formula  symmetry  method  result  experimental value
Br1 Ir1 Th1  P-3m1  r2SCAN+rVV10  density 10.03 g/cm³; energy above competing phases 66 meV/atom; cohesive energy 6.47 eV/atom  -
C2 N2 Ni1 Sr1  I41/amd  r²SCAN  density 3.46 g/cm³; energy above competing phases 502 meV/atom; cohesive energy 5.36 eV/atom  -
Sc2Rh5PdB2  P4/mmm  r²SCAN  density 8.79 g/cm³; energy above competing phases 7 meV/atom; states at Fermi level 0.51 per eV per atom  -
rock-salt YN  Fm-3m  r²SCAN  density 5.82 g/cm³; energy above competing phases -334 meV/atom; cohesive energy 6.41 eV/atom  density = 5.9 g/cm³ (cubic, theoretical (fully dense) density), cohesive energy = 1197 kJ/mol (heats of formation)
Ba1 Cu2 P2  I4/mmm  rev-vdW-DF2  density 6.05 g/cm³; states at Fermi level 0.18 per eV per atom  -
CuHgO2  I41/a  r²SCAN  density 9.53 g/cm³; cohesive energy 3.05 eV/atom  -
thiospinel FeInCrS4  Imma  r²SCAN  density 4.26 g/cm³; energy above competing phases 28 meV/atom; cohesive energy 3.98 eV/atom  -
Al1 As1 O4  P2/c  PBE  density 5.02 g/cm³; energy above competing phases 91 meV/atom; cohesive energy 5.03 eV/atom  Al1 As1 O4 (trigonal, P3121): density = 3.25 g/cm³ (298 K)
Nb1 Pt1 Si1  Pnma  r²SCAN  density 11.52 g/cm³; energy above competing phases -108 meV/atom; cohesive energy 6.46 eV/atom; states at Fermi level 0.49 per eV per atom  -
Br3 Cl1 In1 K3  Pm-3m  r²SCAN  density 3.01 g/cm³; energy above competing phases 18 meV/atom; cohesive energy 3.01 eV/atom  -
TiNbIr3Zn  P4/nmm  r²SCAN  density 14.75 g/cm³; energy above competing phases 6 meV/atom; cohesive energy 6.38 eV/atom; states at Fermi level 0.42 per eV per atom  -
RbSc(SO4)2  R-3  r²SCAN  density 3.04 g/cm³; energy above competing phases -21 meV/atom; cohesive energy 5.00 eV/atom  -
Cr2 Cs1 F6  C2/m  r2SCAN+U  density 4.04 g/cm³; energy above competing phases -2 meV/atom  -
Ag1 Br6 Cs1 Pd1  F-43m  r2SCAN+rVV10  density 4.78 g/cm³; cohesive energy 2.60 eV/atom; states at Fermi level 0.35 per eV per atom  -
F7 Li4 Rh1  F-43m  r²SCAN  density 3.04 g/cm³; cohesive energy 4.19 eV/atom  -
Ba1 Cr1 O2  P4/mmm  r²SCAN  density 5.94 g/cm³; energy above competing phases 67 meV/atom; cohesive energy 5.20 eV/atom  -
UN2  Fm-3m  r²SCAN  density 12.12 g/cm³; cohesive energy 6.57 eV/atom  density = 11.73 g/cm³ (face-centred cubic)
Mn1 O7 V2  C2  r2SCAN+U  density 3.59 g/cm³; energy above competing phases 30 meV/atom  -
Cl1 N1 Zn2  P-4m2  r²SCAN  density 4.65 g/cm³; energy above competing phases 87 meV/atom; cohesive energy 2.82 eV/atom  -
BOF  Pca21  r²SCAN  density 2.65 g/cm³; energy above competing phases -16 meV/atom; cohesive energy 6.06 eV/atom  -
Co1 Te1  P63/mmc  PBEsol  density 9.27 g/cm³; states at Fermi level 0.75 per eV per atom  density = 8.8 g/cm³ (hexagonal, 298 K)
ZnCN2  P42/mmc  r²SCAN  density 3.39 g/cm³; energy above competing phases 45 meV/atom; cohesive energy 4.77 eV/atom  -
Au5 Cs4 K1  P3m1  PBE  density 4.93 g/cm³; energy above competing phases 53 meV/atom; cohesive energy 2.16 eV/atom  -
Bi1 Co1 O3  Pnma  r2SCAN+U  density 8.90 g/cm³; energy above competing phases 101 meV/atom  -
Br1 Cl1 V1  Pc  r2SCAN+rVV10  density 4.06 g/cm³; energy above competing phases 62 meV/atom; cohesive energy 4.04 eV/atom  -
Ni1 Pt1 Sb2  P-3m1  r²SCAN  density 10.89 g/cm³; energy above competing phases 43 meV/atom; cohesive energy 4.21 eV/atom; states at Fermi level 0.56 per eV per atom  -
Al1 Nb1 V2  Fm-3m  r²SCAN  density 5.94 g/cm³; energy above competing phases -57 meV/atom; cohesive energy 5.18 eV/atom  -
Cl2 I1 La2  C2/m  r2SCAN+rVV10  density 4.78 g/cm³; energy above competing phases 71 meV/atom; cohesive energy 4.49 eV/atom  -
cubic antiperovskite Ca3PN  -  PBE  density 2.61 g/cm³; energy above competing phases 31 meV/atom; cohesive energy 3.93 eV/atom  -
Cu1 I2 O2 Tl4  Ibam  r²SCAN  density 7.16 g/cm³; energy above competing phases 58 meV/atom; cohesive energy 2.95 eV/atom  -
Zr2Br5Cl  Amm2  r2SCAN+rVV10  density 4.26 g/cm³; energy above competing phases 2 meV/atom; cohesive energy 4.26 eV/atom  -
C4 K3 Ni2 Rb1  P-3m1  r2SCAN+rVV10  density 2.72 g/cm³; energy above competing phases 115 meV/atom; cohesive energy 4.34 eV/atom  -